HfMn₃Pt₁₂ (P4/mmm, no. 123), neutral manganese-on-platinum antisite defect (Mn_Pt) (site 4 of 5), supercell of 32 atoms by r2SCAN → N(E) within ~0.4 eV of EF 0.572 states/eV per atom, degree of spin polarisation around EF 19.46 %, total magnetic moment per cell 32.44 μ_B, maximum local spin moment 4.190 μ_B
Hf4SSe6Te (P3m1), I substituting for Se (site 6 of 6), 1 in 24 by HSE03 → N(E) within ~0.4 eV of EF 0.190 states/eV per atom
MnB4 (Immm), spins 120° spiral by HSE06 → N(E) within ~0.4 eV of EF 0.044 states/eV per atom, maximum local spin moment 0.856 μ_B
NaCl-type HfC, antimony replacing hafnium (Sb_Hf), 1/16 substitution by r2SCAN → N(E) within ~0.4 eV of EF 0.145 states/eV per atom
La₂ZnN₂ (I4/mmm, no. 139), oxygen replacing nitrogen (O_N), 1/10 substitution by r2SCAN (remark: doubtful: the cells may differ in a second way, such as a distortion that only some of them made, so their differences needn't come from the stated change) → N(E) within ~0.4 eV of EF 0.264 states/eV per atom
Hf₄AlP (I422, no. 97) by r2SCAN+SOC → N(E) within ~0.4 eV of EF 0.420 states/eV per atom
SmAuGe (Cmc2₁, no. 36), under biaxial strain of -3% in the (0001) plane by PBEsol → N(E) within ~0.4 eV of EF 2.595 states/eV per atom, maximum local spin moment 5.542 μ_B, strain energy per atom 19.36 meV per atom, mean in-plane stress σ∥ (positive = tensile) -4.704 GPa
MoSnS₃Se (C2/m, no. 12), in the unit cell of ZrSnS₃Se by PBEsol → N(E) within ~0.4 eV of EF 0.557 states/eV per atom
Ru₂NiCuAl₂ (P4mm, no. 99), P = 5 GPa by rev-vdW-DF2 → N(E) within ~0.4 eV of EF 0.836 states/eV per atom
MoSi₇C₈ (P3m1, no. 156), germanium replacing silicon (Ge_Si) (site 3 of 7), 4.76% Ge-doped by r2SCAN (remark: doubtful: the cells may differ in a second way, such as a distortion that only some of them made, so their differences needn't come from the stated change) → N(E) within ~0.4 eV of EF 0.112 states/eV per atom
La₄BiS₇ (P4̄m2, no. 115), P = 2 GPa by LDA → N(E) within ~0.4 eV of EF 0.214 states/eV per atom
Pt5Cu3 (R-3m) by HSE06 → N(E) within ~0.4 eV of EF 0.447 states/eV per atom, modulus of rigidity (Hill average) 83.84 GPa, aggregate Young's modulus Y (VRH) 223.4 GPa, c11 379.7 GPa, c12 151.9 GPa, c13 147.7 GPa
Y₆RhIn₂ (P6̄2m, no. 189), neutral yttrium-on-indium antisite defect (Y_In), supercell of 27 atoms by HSE06 → N(E) within ~0.4 eV of EF 0.988 states/eV per atom
Ag2CuSn (Pmmn), In substituting for Sn, 25% In by PBEsol → N(E) within ~0.4 eV of EF 0.281 states/eV per atom
K₂NbCl₆ (P4/mnc, no. 128) by BEEF-vdW → N(E) within ~0.4 eV of EF 0.825 states/eV per atom
CuAgB₂Se₄ (P1̄, no. 2) by optB88-vdW → N(E) within ~0.4 eV of EF 0.209 states/eV per atom